DFT results

r2SCAN meta-GGA predicts that KZn2BO3Cl2 (R32) has an average Bader charge of K of 0.88 e, an average Bader charge of Zn of 1.32 e, an average Bader charge of B of 2.42 e, an average Bader charge of O of -1.49 e and an average Bader charge of Cl of -0.73 e.